LiCu2VS3Se in Cm by HSE06 hybrid DFT -> average bond length from Cu to its 6 closest atoms 2.470 Å, average bond length from Li to its 6 closest atoms 2.665 Å